- Ba4NS [C2/m]: r²SCAN+rVV10 magnetisation 0.027 T, spin polarisation at Fermi level 21 %
- Co3Ir [No. 221]: r²SCAN magnetisation 1.69 T, spin polarisation at Fermi level -55 %
- MgCu2-type ZrFe2: r²SCAN magnetisation 0.93 T, spin polarisation at Fermi level 11 % [lab value: saturation moment per atom = 1.04 μB (cubic Laves, polycrystal, 4.2 K, saturation magnetization)]
- Co4Ir [No. 74]: r²SCAN magnetisation 1.67 T, spin polarisation at Fermi level -64 %
- MnRu4Al3 [No. 47]: r²SCAN magnetisation 0.29 T, spin polarisation at Fermi level 23 %
- Sr10CuRu4O20 [No. 87]: r²SCAN magnetisation 0.024 T
- GaNb4Te6Se2 [No. 44]: r²SCAN+rVV10 magnetisation 0.034 T
- CoU2O6 [No. 150]: r²SCAN+U magnetisation 0.096 T
- Ti4CrMn5 [No. 123]: r²SCAN magnetisation 0.35 T, spin polarisation at Fermi level -38 %
- Ni2Pd8Zn [No. 12]: r²SCAN magnetisation 0.29 T, spin polarisation at Fermi level -62 %
- BiFeSbO6 [No. 149]: r²SCAN+U magnetisation 0.44 T, spin polarisation at Fermi level -33 %
- Mn2PuO6 [Pnnm]: r²SCAN+U magnetisation 1.05 T
- Fe2CoSn [F-43m]: r²SCAN magnetisation 1.39 T, spin polarisation at Fermi level -62 %
- Ba8Se3S4 [No. 12]: r²SCAN+rVV10 magnetisation 0.020 T, spin polarisation at Fermi level -24 %
- AcCr4Se8 [R-3m]: r²SCAN+rVV10 magnetisation 0.40 T, spin polarisation at Fermi level 75 %
- Fe2Ga [P63/mmc]: r²SCAN magnetisation 1.60 T, spin polarisation at Fermi level -51 %